Calculated properties

Task: estimate the DFT (r2SCAN) result for Ta3W4 [I4/mmm, no. 139].
Answer: unit cell volume (Z = 2) 233.4 Å³

Q: What does DFT (r2SCAN) give for TiWO5 [Amm2, no. 38]?
A: The cell volume (Z = 2) is 180.7 Å³.

Task: estimate the PET-MAD-S 1.6 (machine-learned potential) result for MgZn2Te3 [P3m1, no. 156].
Answer: volume of the conventional unit cell 180.9 Å³ and number of atoms in the cell 6

Q: What does HSEsol give for KSr3GeCl3 [Pm-3m, no. 221]?
A: The cell volume is 238.2 Å³, the number of formula units Z is 1 and the volume per atom is 29.77 Å³.